Task: estimate the r2SCAN+rVV10 result for CaCdI4 (P2/m, #10).
Answer: total spin moment per formula unit 0.00 μB

Task: estimate the rev-vdW-DF2 result for NiVN2Br2 (P-6m2, #187) (remark: another spin order may be lower).
Answer: total spin moment per formula unit 2.29 μB

Q: What does r2SCAN+U give for Sr2MnCrO6 (I4/mmm, #139)?
A: The total spin moment per formula unit is 1.0 μB.

Q: What does LDA+U give for CuCrS2 (R3m, #160) (remark: other calculations of this phase find no net moment)?
A: The total spin moment per formula unit is 3.0 μB.

Task: estimate the r2SCAN+U result for LiNiNbO4 (C2/m, #12).
Answer: total spin moment per formula unit 0.00 μB

Task: estimate the HSE06 result for LiCr3O(PO4)3 (P21/m).
Answer: total spin moment per formula unit 8.0 μB

Task: estimate the r2SCAN result for Li2SnO3 (C2/c, #15).
Answer: total spin moment per formula unit 0.00 μB

Task: estimate the vdW-DF-cx result for Sr4CoCuAg2N2 (I4/mmm, #139) (remark: another spin order may be lower).
Answer: total spin moment per formula unit 1.0 μB

Task: estimate the HSE06 result for Li6ZnV3O3H6F23 (R3, #146).
Answer: total spin moment per formula unit 0.00 μB

Q: What does r2SCAN+rVV10 give for GeSi2 (Pbam, #55)?
A: The total spin moment per formula unit is 0.00 μB.

Q: What does HSE06 give for InGaTe (P3m1, #156)?
A: The total spin moment per formula unit is 0.00 μB.

Task: estimate the MS-B86bl result for WCoNi2Al4 (P4/mmm, #123) (remark: another spin order may be lower).
Answer: total spin moment per formula unit 1.53 μB